In5ScN6 in P31m was studied in HSE06, where its formation energy equals -0.24 eV per atom.

HoVO4 in I41/amd was studied in r²SCAN+D4, where its formation energy equals -3.36 eV per atom.

Within HSE06, SrPd2SiSb in I4mm is found to have a formation energy of -0.86 eV per atom.

Within PBE+D3, melilite-type Sr2CdGe2OS6 is found to have a formation energy of -1.28 eV per atom.

Within r²SCAN+rVV10, ordered BiTe0.5Se0.5 in R-3m is found to have a formation energy of -0.13 eV per atom.

Ho(C2O4)F·4H2O in C2/c was studied in r²SCAN+rVV10, where its formation energy equals -1.59 eV per atom.

RbAgCeBr5 in C2/c was studied in r²SCAN+U, where its formation energy equals -1.72 eV per atom.

SrCrFeP2 in I-4m2 was studied in PBEsol, where its formation energy equals -0.79 eV per atom.

ZrWS4 in P-6m2 was studied in r²SCAN+D3(BJ), where its formation energy equals -1.23 eV per atom.

Within r²SCAN+D4, CuInSSe in I212121 is found to have a formation energy of -0.62 eV per atom.

Within r2SCAN, Y3Mg3IrCuAl in P-6 is found to have a formation energy of -0.43 eV per atom.

Mg3Zn4Te7 in R3m was studied in LDA (remark: doubtful: it includes the strain energy of another functional's geometry), where its formation energy equals -0.57 eV per atom.

Within PBEsol, KLiAg3NBr2 in R3m is found to have a formation energy of -0.27 eV per atom.

Within r2SCAN, La2ScAg in I4/mmm is found to have a formation energy of -0.09 eV per atom.

NaTbP2S6 in P-1 was studied in r2SCAN, where its formation energy equals -1.09 eV per atom.

KNiPdBr6 in C2 was studied in r²SCAN+U+rVV10, where its formation energy equals -0.77 eV per atom.

Rb2AgVSe4 in Fddd was studied in r²SCAN+rVV10, where its formation energy equals -1.01 eV per atom.

CsRbNa2TiTe4 in P2 was studied in LDA, where its formation energy equals -0.89 eV per atom.

double perovskite barium yttrium tantalate in Fm-3m was studied in r²SCAN+rVV10, where its formation energy equals -3.54 eV per atom.

Within r²SCAN+rVV10, La8Ir3PTe3 in R-3m is found to have a formation energy of -1.25 eV per atom.

Mn2P4O13 in C2/c was studied in r²SCAN+U+rVV10, where its formation energy equals -2.31 eV per atom.

Within HSE06, Ga5AlP4As2 in P3m1 (remark: doubtful: it includes the strain energy of another functional's geometry) is found to have a formation energy of -0.34 eV per atom.

NaMgGaF6 in P-31c was studied in r2SCAN, where its formation energy equals -3.26 eV per atom.

Ti4InC2As in P-6m2 was studied in r2SCAN, where its formation energy equals -0.90 eV per atom.